First-principles data

CrMoO4 (R3m), 1 + 1 superlattice by r²SCAN+rVV10 → density of states N(E) averaged over approximately EF ± 0.4 eV 0.133 states/eV per atom
InFeMgO4 (Imma) by r²SCAN+U → magnetization M 0.0 μB per atom
Sc5Si3 (P63/mcm), (10-11) surface, ending in 2 Sc over Si and, on the other side, ending in Si over Sc by r2SCAN → average surface energy 1.67 J/m2, tensile surface stress averaged over both faces and all in-plane directions 0.8 N/m
In4Cl3F (Pmn2_1) by r²SCAN+rVV10 → NN In–F separation 2.28 angstrom, NN In–Cl separation 2.72 angstrom
TaTiN3 (R3c) by r²SCANh → mean atomic volume 11 Å³/atom
tetragonal CuAlSe2 (110)/cubic AlP (110) interface by r²SCAN+rVV10 with dielectric-dependent hybrid r²SCAN band edges → valence-band offset (CuAlSe2 minus AlP) 0.40 eV
RaAs2O6 (P-31m) by SOGGA → hole eff. mass (directional harmonic avg.) 2.090 m0
ThLaN2I (P2_1/m) by r²SCAN+rVV10 → bulk modulus B 52 GPa
zinc-blende ZnS (F-43m) by PBEsol (remark: doubtful: two programs disagree under PBEsol) → lattice thermal conductivity at 300 K, averaged over x, y and z 41.16 W/m-K, lattice thermal conductivity (κxx + κyy + κzz)/3 at 300 K with one isotope per element 48.11 W/m-K [measured: thermal conductivity = 0.26 W/(cm K) (zincblende, 300 K)]
ZnTe (P6_3mc), lithium at the zinc position (Li_Zn), 2b site (1/3, 2/3, 0.38) by r²SCAN+rVV10 with HSE06 band edges → (0/1−) level relative to the valence band maximum 0.08 eV, (0/1−) level's depth below the conduction band minimum 2.25 eV [measured: ZnTe (F-43m): defect level above the valence band = 60.5 meV (for Li, acceptor)]
NiCuAg2Co2 (C2/m) by LDA → calculated Eg 0.0 eV
Pb2CO3Br2 (P4/mbm) by r2SCAN → mean Bader effective charge QB of Pb 1.40 e, mean Bader effective charge QB of C 2.35 e, mean Bader effective charge QB of O -1.28 e, mean Bader effective charge QB of Br -0.66 e
ZnPt2B (Imma) by PBEsol → formation energy -0.1 eV per atom
Sr2GeO2Te2 (C2/m), at a pressure of 1.5 GPa by r2SCAN → CBM effective mass 1.47 m0
La5O10Te2I3 (C2/m) by r2SCAN → tellurium 5p occupation number per atom 2.0, occupied Te 5p band center relative to the valence band maximum -4.88 eV, iodine 5p occupation number per atom 5.4, occupied I 5p band center relative to the valence band maximum -1.15 eV, oxygen 2p occupation number per atom 4.8, occupied O 2p band center relative to the valence band maximum -2.66 eV
rhombohedral SnSb2Te4 (0001) covered by TaN (10-11) [P-6m2] by r²SCAN+rVV10 → minimum distance across the interface d_min 2.73 angstrom, interface dipole Δ 0.22 eV